Ga$_3$ScN$_4$ (space group P6$_3$mc) by HSE06 → unit cell volume (16 atoms) 193.6 Å³, volume per atom 12.10 Å³
cubic SnSrO$_3$ (space group Pm$\bar{3}$m) by PBEsol → unit cell volume 67.12 Å³, number of formula units Z 1
cubic Laves phase Ni$_2$Ca by PBEsol → unit cell volume (24 atoms) 353.6 Å³
CaO by r2SCAN+D4 → unit cell volume (Z = 4) 109.5 Å³, volume per atom 13.69 Å³
WZ GaAs by LAK → unit cell volume 95.56 Å³, number of formula units Z 2, volume per atom 23.89 Å³
Li2TaNbO6 (space group R-3) by PBE → unit cell volume (hexagonal axes) 325.7 Å³, number of formula units Z 3
AlGaNAs (space group Pmm2) by PET-OMAD-S (machine-learned potential) → unit cell volume 64.22 Å³, number of formula units Z 1, volume per atom 16.06 Å³
NaSrTaSiO6 (space group F-43m) by HSE06 → unit cell volume (Z = 4) 428.4 Å³
GaScZnO$_4$ (space group P2$_1$/m) by r2SCAN → unit cell volume 159.5 Å³, number of atoms in the cell 14, volume per atom 11.39 Å³
Cu$_6$Nd$_2$Ba$_4$O$_{13}$ (space group Fmmm) by r2SCAN → unit cell volume (Z = 4) 1444 Å³
ZnMgO$_2$ (space group R$\bar{3}$m) by PBEsol → unit cell volume (hexagonal axes) 114.4 Å³, number of formula units Z 3
K3TaNbSbO9 (space group Amm2) by PBEsol → unit cell volume (Z = 2) 378.9 Å³
SnCdBeO$_4$ (space group P$\bar{4}$2$_1$m) by r2SCAN → unit cell volume (Z = 2) 177.4 Å³, volume per atom 12.67 Å³
BiAsFeAlO6 (space group R3) by PET-OMat-S (machine-learned potential) → unit cell volume (hexagonal axes) 379.7 Å³, number of formula units Z 3
Zn$_2$Ga$_2$Co$_3$ (space group R$\bar{3}$m) by r2SCAN → unit cell volume (hexagonal axes) 267.3 Å³, number of formula units Z 3, volume per atom 12.73 Å³
skippenite (Bi2Se2Te) (space group R-3m) by rev-vdW-DF2 → unit cell volume (hexagonal axes) 461.6 Å³, number of formula units Z 3
FeOF (space group Pna2$_1$) by r2SCAN+rVV10 → unit cell volume (Z = 4) 125.8 Å³
CrHfP (space group Pnma) by r2SCAN → unit cell volume (12 atoms) 178.1 Å³, volume per atom 14.84 Å³
ScAsO$_3$ (space group R3m) by SevenNet-0 (machine-learned potential) → unit cell volume (hexagonal axes, 15 atoms) 224.1 Å³
SiC (space group I212121) by PET-OMAD-S (machine-learned potential) → unit cell volume (Z = 8) 174.6 Å³, volume per atom 10.92 Å³
NiCo$_2$Fe$_2$ (space group R3m) by PBE → unit cell volume (hexagonal axes, Z = 3) 169.2 Å³
Zn$_2$Mg$_3$Se$_5$ (space group C2/m) by PBEsol → unit cell volume (20 atoms) 389.6 Å³
BeCuRb$_2$Cl$_6$ (space group P2$_1$/m) by r2SCAN+rVV10 → unit cell volume 576.4 Å³, number of formula units Z 2
NbTa$_3$N$_4$ (space group P$\bar{6}$m2) by PBEsol → unit cell volume (8 atoms) 85.10 Å³